Simulation summary

1. WFePt2 (P4/mmm): r2SCAN energy above the ground-state hull 21 meV/atom, cohesive energy E_c 6.28 eV per atom, Fermi-level density of states 0.49 per eV per atom, γ_bare 4.60 mJ/(mol K²), ρ_calc 17.89 g/cm³, formation energy with SOC -0.263 eV per atom
2. CaLa₃Y₃ intermetallic (P1̄, no. 2): r2SCAN energy above the ground-state hull 48 meV/atom, cohesive energy E_c 3.70 eV per atom, Fermi-level density of states 1.14 per eV per atom, γ_bare 18.83 mJ/(mol K²), ρ_calc 4.66 g/cm³
3. CrMn₃Pt₁₂ intermetallic (P4/mmm, no. 123): r2SCAN energy above the ground-state hull 2 meV/atom, cohesive energy E_c 5.55 eV per atom, Fermi-level density of states 0.83 per eV per atom, γ_bare 31.2 mJ/(mol K²), ρ_calc 17.82 g/cm³, formation energy with SOC -0.448 eV per atom
4. CoPd intermetallic (Pmma, no. 51): r2SCAN energy above the ground-state hull 56 meV/atom, cohesive energy E_c 4.38 eV per atom, Fermi-level density of states 0.64 per eV per atom, γ_bare 3.02 mJ/(mol K²), ρ_calc 10.45 g/cm³
5. Ni4Pt2Ga (P1): r2SCAN energy above the ground-state hull 85 meV/atom, cohesive energy E_c 4.88 eV per atom, Fermi-level density of states 0.74 per eV per atom, γ_bare 12.25 mJ/(mol K²), ρ_calc 13.2 g/cm³, formation energy with SOC -0.182 eV per atom
6. TiAgAl (Cmcm): r2SCAN energy above the ground-state hull 86 meV/atom, cohesive energy E_c 3.93 eV per atom, Fermi-level density of states 0.39 per eV per atom, γ_bare 2.76 mJ/(mol K²), ρ_calc 6.19 g/cm³
7. Sc₃Pd₂Cu intermetallic (P3̄m1, no. 164): r2SCAN energy above the ground-state hull 2 meV/atom, cohesive energy E_c 4.72 eV per atom, Fermi-level density of states 0.67 per eV per atom, γ_bare 9.54 mJ/(mol K²), ρ_calc 6.47 g/cm³
8. Ba₇Pt₅ intermetallic (C2/m, no. 12): r2SCAN energy above the ground-state hull 35 meV/atom, cohesive energy E_c 4.33 eV per atom, Fermi-level density of states 0.49 per eV per atom, γ_bare 13.9 mJ/(mol K²), ρ_calc 7.55 g/cm³, formation energy with SOC -0.707 eV per atom
9. NiPt₂ intermetallic (P3̄m1, no. 164): r2SCAN energy above the ground-state hull 0.0 meV/atom, cohesive energy E_c 5.47 eV per atom, Fermi-level density of states 0.48 per eV per atom, γ_bare 3.42 mJ/(mol K²), ρ_calc 17.59 g/cm³, formation energy with SOC -0.118 eV per atom
10. zirconium palladium germanide Zr₄PdGe (P4/mcc, no. 124): r2SCAN energy above the ground-state hull 37 meV/atom, cohesive energy E_c 5.73 eV per atom, Fermi-level density of states 0.68 per eV per atom, γ_bare 9.54 mJ/(mol K²), ρ_calc 7.46 g/cm³
11. yttrium zirconium gallium nitride Y₂Zr₄Ga₃N₃ (C2/c, no. 15): r2SCAN energy above the ground-state hull 54 meV/atom, cohesive energy E_c 5.79 eV per atom, Fermi-level density of states 0.36 per eV per atom, γ_bare 10.1 mJ/(mol K²), ρ_calc 6.47 g/cm³
12. Nb₆MoZn intermetallic (I4/mmm, no. 139): r2SCAN energy above the ground-state hull 98 meV/atom, cohesive energy E_c 5.70 eV per atom, Fermi-level density of states 1.10 per eV per atom, γ_bare 20.72 mJ/(mol K²), ρ_calc 8.63 g/cm³
13. NbV₂Ru intermetallic (Fm3̄m, no. 225): r2SCAN energy above the ground-state hull 62 meV/atom, cohesive energy E_c 5.77 eV per atom, Fermi-level density of states 0.50 per eV per atom, γ_bare 4.76 mJ/(mol K²), ρ_calc 8.62 g/cm³
14. Sc₂RhIr intermetallic (P4/mmm, no. 123): r2SCAN energy above the ground-state hull 11 meV/atom, cohesive energy E_c 6.26 eV per atom, Fermi-level density of states 0.25 per eV per atom, γ_bare 2.36 mJ/(mol K²), ρ_calc 9.66 g/cm³, formation energy with SOC -1.091 eV per atom
15. Rh3PdSb2 (Pmc21): r2SCAN energy above the ground-state hull 11 meV/atom, cohesive energy E_c 4.66 eV per atom, Fermi-level density of states 0.29 per eV per atom, γ_bare 4.14 mJ/(mol K²), ρ_calc 11.04 g/cm³, formation energy with SOC -0.399 eV per atom
16. Sb8Se3 (R-3m): r2SCAN+rVV10 energy above the ground-state hull 19 meV/atom, cohesive energy E_c 2.88 eV per atom, Fermi-level density of states 0.06 per eV per atom, γ_bare 1.5 mJ/(mol K²), ρ_calc 6.25 g/cm³, formation energy with SOC -0.109 eV per atom